Simulation summary

C$_{18}$H$_{18}$Br$_2$N$_2$O$_2$ (space group P$\bar{1}$, no. 2) by r2SCAN+rVV10 → Bader volume averaged over C sites 9.3 Å³, Bader volume averaged over H sites 5.9 Å³, Bader volume averaged over O sites 18.1 Å³, Bader volume averaged over N sites 13.5 Å³, Bader volume averaged over Br sites 37.8 Å³
barium yttrium copper oxide Ba$_4$YCu$_3$O$_9$ (space group Pm$\bar{3}$n, no. 223) by DFT-r2SCAN → Cu-site field-gradient asymmetry parameter 0.07, magnitude of the Cu quadrupole coupling constant 31.8 MHz, Cu NQR frequency ν$_{NQR}$ (highest line) 15.9 MHz
Cr$_3$AlC$_2$ MAX phase by DFT-PBEsol → net magnetic moment μ 0.20 μB per atom
strontium promethium aluminum oxide SrPmAl$_3$O$_7$ (space group Cmm2, no. 35) by DFT-HSE06 (remark: 4f levels left out) → computed direct gap E$_g$^dir 6.21 eV
1L-PtSe$_2$/NbC(100) by r2SCAN+rVV10 → unrelaxed W$_{sep}$ 1.01 J m⁻², interfacial separation d$_{int}$ 2.77 angstrom, work function Φ of the contact 3.70 eV, shift of the vacuum level caused by the 2D overlayer 0.936 eV
silver protactinium vanadium oxide AgPaV$_2$O$_8$ (space group P$\bar{3}$m1, no. 164) by DFT-r2SCAN → conduction-band effective mass 2.30 mₑ
BiCuSeO (space group P4/nmm, no. 129), under biaxial strain of -1.5% in the (001) plane by DFT-PBEsol → computed band gap E$_g$ 0.46 eV; vs observed: unstrained BiCuSeO (ZrSiCuAs type, P4/nmm): band gap = 0.8 eV (indirect)
LaF3 (space group P63/mmc), holes by r2SCAN+SOC → highest power factor normalised by the relaxation time at 300 K 13 ×10¹⁰ W/(m K² s), highest power factor normalised by the relaxation time at 600 K 34 ×10¹⁰ W/(m K² s), highest power factor normalised by the relaxation time at 900 K 49 ×10¹⁰ W/(m K² s)
potassium thallium telluride KTlTe$_5$ (space group Cm, no. 8) by r2SCAN+rVV10 → CIE L* 75, color coordinate a* -1, CIELAB b* (+ yellow, − blue) -1, chroma C* 1
rubidium calcium fluoride Rb$_3$Ca$_2$F$_7$ (space group P4$_2$/mnm, no. 136) by DFT-r2SCAN → calculated density 3.47 g/cm^3, energy relative to competing phases 3 meV atom⁻¹, cohesive energy E$_c$ 4.62 eV/atom
calcium selenide Ca$_6$Se$_5$ (space group C2/m, no. 12), for T = 300 K by r2SCAN+rVV10 → phononic part of the thermal conductivity 7.0 W m⁻¹ K⁻¹, phonon thermal conductivity of the isotopically pure crystal 7.3 W m⁻¹ K⁻¹, phonon thermal conductivity for a grain size of 100 nm 4.2 W m⁻¹ K⁻¹, thermal diffusivity of the lattice 4.9 mm²/s, constant-volume volumetric heat capacity ρc_v 1.43 MJ/(m³ K), heat-capacity-weighted phonon–phonon linewidth in per cent of frequency 0.82
quartz (SiO$_2$) (space group P3$_2$21, no. 154), N$_\text{O}$–Mg$_\text{Si}$ pair by DFT-r2SCAN (remark: Mg_Si–N_O(-3) may not be converged; Mg_Si–N_O can rearrange into a lower defect) → binding energy E$_b$ for (Mg$_\text{Si}$–N$_\text{O}$)$^{3-}$ formed from Mg$_\text{Si}^{2-}$ + N$_\text{O}^{-}$ (energy cost of separating the pair) -2.05 eV
C2H9N4O4P (space group Cc) by HSE06+D3 (remark: doubtful) → hole effective mass (harmonic mean over directions) 5.326 mₑ
Mg$_2$(SeO$_3$)F$_2$ (space group Pnma, no. 62), V$_\text{F}$ by r2SCAN with HSE06 band edges (remark: further charges may be stable) → zero-phonon line for hole capture in charge state 0 4.97 eV, reorganization energy for hole capture by the q = 0 defect 1.48 eV, mean phonon energy ħω for hole capture at q = 0 52 meV, lower bound on the electron–phonon coupling strength (Huang–Rhys S) for hole capture at defect charge 0 28.4, classical barrier for nonradiative hole capture in charge state 0 2.05 eV, emission peak energy for radiative hole capture in charge state 0 3.49 eV
intermetallic Ru$_2$Al$_3$ (space group I4/mmm, no. 139), uniaxial strain ε = -1% along [100] by DFT-r2SCAN → volume 13.5 Å³ per atom
BaSr$_5$SSe$_3$Te$_2$ (space group Cm, no. 8), -2.4% axial strain along [100] at fixed cross-section by SevenNet-0 (machine-learned potential) → softest optical mode frequency at q = 0 (negative if unstable) 42.97 cm^-1
lithium barium cadmium phosphide Li$_2$Ba$_4$Cd$_3$P$_6$ (space group Cmcm, no. 63) by DFT-HSE06 → computed direct gap E$_g$^dir 1.13 eV, computed band gap including spin-orbit coupling 1.09 eV
Tb$_2$TeS$_2$ (space group Immm, no. 71) by r2SCAN+rVV10 → a-axis hole effective mass 0.22 mₑ, hole effective mass along c 0.98 mₑ, hole mass along the b-axis 1.7 mₑ
intermetallic AgZnBi (space group C2/m, no. 12) by DFT-HSE06 → computed band gap E$_g$ 0.00 eV
C$_6$H$_3$Cl$_3$ (space group C2/c, no. 15), at 1 gigapascals by r2SCAN+rVV10 → volume 13.2 Å³ per atom
SnPO$_3$F (space group P2$_1$/c, no. 14), conduction electrons by r2SCAN+SOC → highest power factor normalised by the relaxation time at 300 K 3.4 ×10¹⁰ W/(m K² s), highest power factor normalised by the relaxation time at 600 K 9.4 ×10¹⁰ W/(m K² s), highest power factor normalised by the relaxation time at 900 K 16 ×10¹⁰ W/(m K² s)
Sr3MgIrO6 (space group R-3c) by DFT-r2SCAN → energy above the hull (EAH) 0.0 meV atom⁻¹, cohesive energy E$_c$ 5.34 eV/atom, calculated density 6.41 g/cm^3, formation energy with SOC -2.513 eV/atom
KTaF6 (space group P42/mcm), on the lattice of AgTaF6 by G0W0+BSE → binding energy of the lowest zero-momentum exciton 3.999 eV, lowest optically allowed excitonic transition energy 8.089 eV, real part of the complex refractive index at 589 nm with excitonic effects 1.444
Au4Ge (space group Cmmm) by DFT-r2SCAN → ε″ (interband, 3 eV) 7.6, ε″ (interband, 5 eV) 5.5
thallium cadmium uranium oxide Tl$_4$CdU$_3$O$_{12}$ (space group Im$\bar{3}$m, no. 229) by DFT-r2SCAN → valence-band separation E$_{v1}$ − E$_{v2}$ 0.00 eV
As$_3$Se$_2$ (space group R$\bar{3}$m, no. 166) by r2SCAN+rVV10 → elastic shear modulus 17 GPa, elastic modulus (E) 45 GPa
AgO4Se (space group P-1, no. 2) by DFT-HSE06 → computed direct gap E$_g$^dir 2.11 eV
Cu2CrCl6 (space group R3) by rev-vdW-DF2 → net magnetic moment μ 0.22 μB per atom
Y2ThNi2 (space group C2/m) by DFT-r2SCAN → compression modulus 68 GPa
PuZrH4 (space group P4/mmm) by DFT-HSE06 → computed band gap E$_g$ 0.00 eV
SOF$_2$ (space group P2$_1$/c, no. 14) by HSE06+D3 → computed band gap E$_g$ 6.98 eV
TlYCrCl6 (space group C2) by r2SCAN+U+rVV10 → volume 29.4 Å³ per atom